First-principles data

According to HSE06, triclinic NiV3S6 (space group P-1) has an electron effective mass along the lightest direction of 0.50 m_e, a m_e* (heaviest direction) of 3.3 m_e, a DOS effective mass m_d* of the conduction band of 0.86 m_e, an effective density of states for electrons at room temperature of 2e+19 per cm³, an effective hole mass of 1.1 m_e and a hole effective mass along the lightest direction of 0.55 m_e. At the HSE06 level, monoclinic Sr2YIrO6 (space group P21/c) shows an electron effective mass along the lightest direction of 0.80 m_e, a m_e* (heaviest direction) of 1.7 m_e, a DOS effective mass m_d* of the conduction band of 0.65 m_e, an effective density of states for electrons at room temperature of 1.3e+19 per cm³, an effective hole mass of 3.8 m_e and a hole effective mass along the lightest direction of 2.9 m_e.